Simulation summary

Be₂Rh₂Li in P4/mbm by r²SCAN -> permittivity at 633 nm (ε1) -0.22, permittivity at 633 nm (ε2) 15
P-4m2 AlInP2(001) [zincblende (100)] on P42/nmc HfO2(001) by r2SCAN+rVV10 with HSE06 band edges -> valence offset (film less substrate) 3.90 eV, conduction offset (film less substrate) -0.22 eV
Bi₁₅O₁₆Te₂Cl₁₅ in P4mm by HSE06+D3 -> formation energy -1.26 eV per atom
Mo₂PrTlO₈ in P4/nnc by r²SCAN (remark: 4f levels left out) -> calculated least direct gap slope with log volume 6.35 eV, hydrostatic bulk modulus 50.2 GPa
Ge₂Ga₂Te₅ in P3̄m1 by MN15-L -> calculated band gap 0.00 eV
Ga₂Ir₂Ca in I4/mmm by r²SCAN -> quadrupole coupling size (Ga) 8.31 MHz, highest NQR line (Ga) 4.15 MHz
Al₃Ni₄Nb in R3̄m by r²SCAN (remark: metallic, and in good metals electrons carry most of the heat) -> bulk over shear modulus 2.80, longitudinal sound speed 6.33 km/s, transverse sound speed 3.11 km/s, mean sound speed 3.49 km/s, Debye temperature 448 K, minimum lattice thermal conductivity 1.3 W/(m K)
In₃RhLa₂ in Pmm2 by r²SCAN -> formation energy -0.67 eV per atom
CuMnAu2O6 in C2/c by r2SCAN+U -> net magnetic moment 0.00 μB per atom
Cs₂CaC₂O₆ in R3̄m by r²SCAN -> field gradient Vzz (Cs) 8.96 ×10²¹ V/m², field gradient's asymmetry (Cs) 0.00, quadrupole coupling size (Cs) 0.743 MHz, highest NQR line (Cs) 0.159 MHz, field gradient Vzz (Ca) 2.23 ×10²¹ V/m², field gradient's asymmetry (Ca) 0.00
Al₂Zn₂ScAc in P3̄m1 by r²SCAN -> permittivity at 633 nm (ε1) 1.6, permittivity at 633 nm (ε2) 22
BiAuYb in P6₃mc by r2SCAN+rVV10 -> interband ε2 (0.5 eV) 30, interband ε2 (0.75 eV) 25, interband ε2 (1 eV) 19, interband ε2 (1.25 eV) 17, interband ε2 (1.5 eV) 13, interband ε2 (2 eV) 17
Ba3CrN3 in Cmcm by LDA -> density of states within about 0.4 eV of the Fermi level 0.501 states/eV per atom
Sn₃La₇N₂ in Cmmm by r²SCAN -> interband ε2 (0.5 eV) 41, interband ε2 (0.75 eV) 28, interband ε2 (1 eV) 22, interband ε2 (1.25 eV) 17, interband ε2 (1.5 eV) 16, interband ε2 (2 eV) 16
C₁₂H₁₂AgNO₃S in P2₁ by r2SCAN+rVV10 -> hole mass (along b) 5.8 m_e
Ag7Ga2 in P-3m1 by PET-OMat-S (machine-learned potential) -> formation energy -0.01 eV per atom